r²SCAN predicts that rutile-type chromium dioxide has a unit cell volume of 56.46 Å³ and a number of atoms in the cell of 6.